formula  space group  method  result  measured
MgNb2O6  Pbcn  r²SCAN  me* along c 3.9 m_0; me*[010] 4.7 m_0; conduction-band effective mass along a 23 m_0  -
C18H26MgN8O10S2  P-1  r2SCAN+rVV10  electron effective mass at 15° from the normal to the ac plane 2.6 m_0; electron mass 15° off the a-axis 5.3 m_0  -
NbO2F  Cc  r²SCAN  me* along c 0.43 m_0; me*[010] 0.73 m_0  -
Sr2YCu2MnO7  Ima2  r2SCAN+U  me*[010] 0.69 m_0; me* along c 0.69 m_0; conduction-band effective mass along a 12 m_0  -
Li2PbTiO4  Pmn2_1  r²SCAN  me*[010] 0.66 m_0; conduction-band effective mass along a 0.73 m_0; me* along c 2.9 m_0  -
MgMn2F6  R-3  r2SCAN+U  electron effective mass in the ab plane 0.59 m_0; me* along c 0.60 m_0  -
K2GaCl4F  P4/mmm  r2SCAN+rVV10  electron effective mass in the ab plane 0.52 m_0; me* along c 0.72 m_0  -
Pm6TcO12  R-3  r²SCAN  electron effective mass in the ab plane 8.2 m_0; me* along c 5.2 m_0  -
PbPmInBr6  P-31c  r2SCAN+rVV10  electron effective mass in the ab plane 2.7 m_0; me* along c 1.5 m_0  -
Mn3Cr2Sn(PO4)6  P1  r2SCAN+U  electron effective mass me* at 5° to [01−1] 3.9 m_0; electron mass 5° off the a-axis 5.6 m_0  -
Sc3OCl7  P3m1  r2SCAN+rVV10  electron effective mass in the ab plane 1.7 m_0  -
C  Immm  r2SCAN+rVV10  me*[010] 0.49 m_0; conduction-band effective mass along a 1.5 m_0; me* along c 3.6 m_0  C (bilayer graphene): electron mass 0.035 m_e (in the basal plane, cyclotron effective mass, gated bilayer on oxidised silicon, carrier density 1.5e11 to 5e12 per cm2, Shubnikov-de Haas temperature dependence); C (diamond, Fd-3m): electron mass 0.386 m_e (single crystal, conductivity, time-resolved cyclotron resonance)
CaTbCuSe2S  Cmcm  r²SCAN  conduction-band effective mass along a 0.36 m_0; me*[010] 1.0 m_0; me* along c 1.0 m_0  -
ZnInGaTe4  I-4  r2SCAN+rVV10  electron effective mass in the ab plane 0.30 m_0; me* along c 0.50 m_0  -
CsSnSe3  P-1  r2SCAN+rVV10  effective electron mass at 18° to the c direction 0.30 m_0; electron mass 12° off the a-axis 0.97 m_0; electron effective mass at 12° from the normal to the ac plane 1.7 m_0  -
Na2S·5H2O  Cmcm  r2SCAN+rVV10  conduction-band effective mass along a 0.39 m_0; me* along c 0.42 m_0; me*[010] 0.49 m_0  -